Computed values

r²SCAN+rVV10 run on Be4TeSe3 (#215) finished: conventional cell volume = 146.9 Å³, number of formula units Z = 1, volume per atom = 18.36 Å³
r²SCAN run on CaRu(PO4)2 (#12) finished: unit-cell volume (Z = 2) = 291.6 Å³, volume per atom = 12.15 Å³
vdW-DF-C09 run on TaP2 (P6/mmm) finished: unit cell volume (3 atoms) = 43.99 Å³, volume per atom = 14.66 Å³
optB88-vdW run on Pt2Pd (Fmmm) finished: unit cell volume (12 atoms) = 186.9 Å³